[r²SCAN] intermetallic Ta3Ni4 [I4/mmm, #139]: plasma frequency = 4.04 eV, Fermi-surface rms average of v_F = 4.25 ×10⁵ m/s, bulk resistivity × electron mean free path = 13.2 ×10⁻¹⁶ Ω m², plasma frequency along the direction where it is lowest = 2.63 eV, largest principal value of ω_p = 4.58 eV, best-axis ρλ = 10.5 ×10⁻¹⁶ Ω m²
[r2SCAN+SOC] CdHg4TeSe4 [I-4m2, #119], p-type carriers (remark: The undoped crystal's own electrons and holes change the coefficient by 10 μV/K or more up to 10¹⁹ per cm³ at 300 K, up to 10²⁰ at 600 K and up to 10²⁰ at 900 K, and the second set's often at heavier doping and lower temperature too. Those values, of which some even have their sign reversed, hang on the gap, and on giving electrons and holes the same relaxation time. r2SCAN can close a real gap): S (900 K, doping 1e+18 cm⁻³) = -61 μV/K, S (900 K, doping 1e+19 cm⁻³) = -42 μV/K, S (900 K, doping 1e+20 cm⁻³) = 131 μV/K, S (900 K, doping 1e+21 cm⁻³) = 106 μV/K
[r²SCAN] intermetallic CaIrInSn [C2/m, #12]: ε_1 at 633 nm = 0.00, dielectric loss factor ε″ at 633 nm wavelength = 13
[r²SCAN] Nb2OF4 [Im-3m]: ΔE_f = -2.8 eV per atom
[PBEsol+SOC] Ir [P6_3/mmc, #194]: ħω_p = 7.9 eV, square root of the mean-square Fermi velocity = 0.58 ×10⁶ m/s, Fermi-level density of states g(E_F) summed over spin = 1.00 per eV per atom, EPC constant λ = 0.46, transport EPC parameter = 0.51, λ_tr-weighted median phonon energy = 18 meV [observed: Ir (Fm-3m): electron–phonon coupling constant = 0.33 (by McMillan's formula, from Tc and Debye temperature with mu* = 0.13)]
[HSE06 with r2SCAN's spin-orbit shift] 1L-MoS2/1L-phosphorene: calculated bandgap of phosphorene = 1.554 eV, calculated bandgap of MoS2 = 2.074 eV
[the Bethe-Salpeter equation (on r2SCAN's bands)] strontium indium oxide SrIn12O19 [P6_3/mmc, #194]: lowest singlet exciton binding energy from the Bethe–Salpeter equation = 0.171 eV, energy of the first non-dark singlet exciton relative to the lowest singlet = 99 meV
[r²SCAN] Bi2O2Te [I4/mmm, #139], +1.5% [100]/[001] shear strain (remark: doubtful: the gap is so narrow that the bands may be crossed or inverted): calculated band gap = 0.1 eV